Computed values

crystal; space group; method; powder SHG coefficient [pm/V]; maximum second-order NLO coefficient d for co-polarized fundamental and SH waves [pm/V]; Miller's delta [pm/V]
Ga3SiCN3; Pm; DFT (r2SCAN); 4.32; 6.50; 0.044
ZnCd4Se5; R3m; DFT (r2SCAN); 26.2; 43.4; 0.153